Calculated properties

[SevenNet-0 (machine-learned potential)] L12 TiNi3: volume of the unit cell (4 atoms) = 46.93 Å³
[MACE-MPA-0 (machine-learned potential)] BaAl2Se4 (I4/m): volume of the unit cell = 411.8 Å³, number of formula units Z = 2, volume per atom = 29.41 Å³